NiAuIn4 [P4/mmm] by DFT-PBEsol -> volume of the conventional unit cell 126.6 Å³, number of atoms in the cell 6, volume per atom 21.10 Å³
TaAu3 [I4/mmm] by PET-OMAD-S (machine-learned potential) -> volume of the unit cell 134.8 Å³, number of formula units Z 2, volume per atom 16.85 Å³
orthorhombic Ag2 Au3 Cu1 In4 Sn2 [Amm2, orthorhombic] by DFT-PBEsol -> conventional cell volume (24 atoms) 526.2 Å³
Cs2Ag2GeTe4 [Ibam] by r2SCAN+rVV10 -> unit cell volume (Z = 4) 1258 Å³
monoclinic In2 O5 Ru1 [C2/m, monoclinic] by DFT-r2SCAN -> unit cell volume 1942 Å³, number of formula units Z 20, volume per atom 12.14 Å³
tetragonal Al1 Hf2 Pt2 Sb1 [I-42d, tetragonal] by revPBE0 -> volume of the conventional unit cell (24 atoms) 495.1 Å³, volume per atom 20.63 Å³
rhombohedral Ba1 Rh2 Sn1 [R-3m, rhombohedral] by DFT-r2SCAN -> unit-cell volume (hexagonal axes, 12 atoms) 304.0 Å³
trigonal F14 K6 Zn3 [P3, trigonal] by DFT-r2SCAN -> unit cell volume 404.6 Å³, number of atoms in the cell 23